Calculated properties

Q: What does GGA-PBE give for PdPtAsI (P3m1)?
A: The cell volume is 86.50 Å³ and the number of formula units Z is 1.